Computed values

When Pb4Cd2TeSSe4 in C2 is calculated with DFT (r2SCAN), the conventional cell volume (24 atoms) is 668.3 Å³.